Calculated properties

1. SrCa3La2Bi2O12 (P1, #1), gap: own, wavelength: 589, thickness: 500: r2SCAN theoretical energy of the absorption threshold above the fundamental gap 0.25 eV, theoretical Kane parameter E_p for the transition across the lowest direct bandgap 1.46 eV, n(589 nm) 2.05, birefringence Δn at 589 nm 0.034
2. wurtzite MgS (P6_3mc, #186): an independent-particle absorption spectrum (r2SCAN+rVV10, shifted to G0W0's gap) theoretical energy of the absorption threshold above the fundamental gap 0.07 eV